Calculated properties

We ran PBEsol on Ta2WRu (P4/mmm) and found that its calculated band gap is 0.00 eV. We ran SCAN on TiTa2VC4 (P4/mmm) and found that its density of states within about 0.2 eV of the Fermi level is 0.391 states/eV per atom. Experimentally, unstrained In0.5Ga0.5P (alloy, F-43m) has a band gap of 1.9 eV (298 K, direct, random alloy (disordered Ga/In)). When CuAu-ordered In0.5Ga0.5P (+2% (001) biaxial strain, out-of-plane dimension fixed) is calculated with HSE06@PBE, the calculated smallest direct gap is 1.490 eV. We ran r²SCAN on Cs3NbO4 (I-42m) (treated as non-magnetic) and found that its volume is 26.0 Å³ per atom. We ran HSE06 on ordered Sc0.5Al0.5N (P-4m2) and found that its calculated band gap is 3.39 eV. We ran HSE06 on AgPbSF (Cmme) and found that its calculated least direct gap is 2.13 eV. We ran SevenNet-l3i5 (machine-learned potential) on PbAl2ZrO6 (Imm2) (-4.5% biaxial strain in the (010) plane, other dimensions held) and found that its energy relative to the unstrained cell is 60.84 meV/atom and its mean in-plane stress, positive in tension is -22.09 GPa. When Sr2RuH4 (I4/mmm) is calculated with HSE06, the calculated band gap is 0.21 eV.